Al8Co4Ti (space group I4/mmm, tetragonal) / SevenNet-0 (machine-learned potential) / unit cell volume: 352.2 Å³ / number of formula units Z: 2
InScMg2 (space group P4/mmm, tetragonal) / r²SCAN+SOC / unit cell volume: 87.82 Å³ / number of atoms in the cell: 4
HgSrNaKSbAs (space group Pmc2_1, orthorhombic) / r²SCAN+rVV10 / unit cell volume: 343.2 Å³ / number of formula units Z: 2
Al3Ga4AuBa2 (space group P-4m2, tetragonal) / DFT-r2SCAN / unit cell volume (10 atoms): 226.8 Å³
Al6Ni5 (space group Immm, orthorhombic) / DFT-r2SCAN / unit cell volume (22 atoms): 275.2 Å³
diphosphorus trisulfide (space group Pmn2_1, orthorhombic) / MACE-MPA-0+D3(BJ) (machine-learned potential) (remark: doubtful: it relaxed to a cell whose proportions differ from the given one's by over 8%) / unit cell volume (Z = 2): 244.5 Å³
chalcopyrite magnesium germanium phosphide / CHGNet 0.3.0 (machine-learned potential) / unit cell volume: 361.0 Å³ / number of formula units Z: 4
MgHgSn2AsP3 (space group P1) / DFT-PBEsol / unit cell volume: 204.6 Å³ / number of formula units Z: 1 / volume per atom: 25.57 Å³